Within r2SCAN+rVV10, Mn₄SnTe₈ [R-3m] is found to have a size of the spin moment per tellurium atom with spin-orbit interaction included of 0.17 μB and a total spin magnetic moment with spin-orbit coupling of 14.31 μB per formula unit.